| formula | symmetry | theory | result |
|---|---|---|---|
| MgNiIr4Ga2 | P4/mmm | r²SCAN | site moments (Ni) 1.16 μB; site moments (Ir) 0.24 μB |
| PuZnKCl6 | P-31c, No. 163 | r2SCAN+rVV10 | site moments (Pu) 4.71 μB |